First-principles data

Task: estimate the PBEsol+DMFT result for Co2 Mo1 Rh1 in P3m1, no. 156.
Answer: Sommerfeld constant 40.80 mJ/(mol K²)

Q: What does PBEsol+DMFT give for Co1 Cu3 in Pmmn, no. 59 (remark: not the ground state)?
A: The Sommerfeld constant is 31.380 mJ/(mol K²).

Q: What does r²SCAN give for Al5 Ba2 In1 Sr3 in P6̄m2, no. 187?
A: The hull distance is 24 meV/atom, the energy of cohesion is 3.04 eV/atom, the density of states at the Fermi energy is 0.65 per eV per atom, the bare linear specific-heat coefficient γb is 16.8 mJ/(mol K²) and the volumetric mass density is 3.83 g/cm3.

Q: What does r²SCAN give for Fe2 Gd2 I1 in P6₃/mmc, no. 194?
A: The hull distance is 13 meV/atom, the energy of cohesion is 4.17 eV/atom, the density of states at the Fermi energy is 0.68 per eV per atom, the bare linear specific-heat coefficient γb is 8.00 mJ/(mol K²), the volumetric mass density is 7.42 g/cm3 and the formation energy per atom including spin-orbit coupling is -0.445 eV/atom.

Task: estimate the PBEsol+DMFT result for Hf1 Ni1 Si3 in P2/m, no. 10.
Answer: Sommerfeld constant 2.235 mJ/(mol K²)

Task: estimate the r²SCAN+U result for Fe1 O4 Pd1 in I4₁md, no. 109.
Answer: hull distance 95 meV/atom, density of states at the Fermi energy 0.23 per eV per atom, bare linear specific-heat coefficient γb 3.30 mJ/(mol K²) and volumetric mass density 6.10 g/cm3

Task: estimate the r²SCAN result for LuPtP in P-6m2.
Answer: hull distance 0.0 meV/atom, energy of cohesion 5.88 eV/atom, density of states at the Fermi energy 0.32 per eV per atom, bare linear specific-heat coefficient γb 2.28 mJ/(mol K²), volumetric mass density 12.22 g/cm3 and formation energy per atom including spin-orbit coupling -1.406 eV/atom

Task: estimate the PBEsol+DMFT result for Co1 Ir1 Zr2 in R3̄m, no. 166 (shear strain of +0.75% between the [110] and [001] directions).
Answer: Sommerfeld constant 17.712 mJ/(mol K²)